Calculated properties

compound & symmetry & system & method & orientationally averaged lattice thermal conductivity κ$_{lat}$ with grain-boundary scattering (d = 20 nm, T = 300 K, ML potential, BTE) [W m⁻¹ K⁻¹] \\
\hline
hafnium germanate (HfGeO$_{4}$) & Cmmm & temperature: 300, grain: 20 & Boltzmann equation in PET-MAD, on a structure that the potential relaxed and DFT didn't & 7.87 \\